DFT results

r2SCAN gives ZnAlON (#26) a specific heat capacity at room temperature of 0.576 kJ/(kg K).